Simulation summary

ordered BeTe0.8S0.2 [I-4, #82] by an optimally tuned hybrid (PBE-based) => tuned share of exact exchange at short range 35.1 %, spread of the Wannier function that it's tuned on 2.92 Å²
Rb2SnO2 [P-1] by an optimally tuned hybrid (PBE-based) => tuned share of exact exchange at short range 35.5 %, spread of the Wannier function that it's tuned on 5.11 Å²